Simulation summary

rVV10 run on monoclinic TlLiO (No. 12) finished: energy relative to the Pmmn structure = 66.51 meV/atom, hole mass (harmonic mean over directions) = 0.807 m_e